First-principles data

ordered Mg0.5Cd0.5Te [No. 31], tellurium vacancy, 2a position with (x, y, z) = (0, 0.41, 0.88); r2SCAN+rVV10 with HSE06 band edges (remark: further charges may be stable); average phonon energy ⟨ħω⟩ for hole trapping at a defect of charge +1 11 meV; classical barrier ΔEb for non-radiative hole capture in the +1 charge state 0.07 eV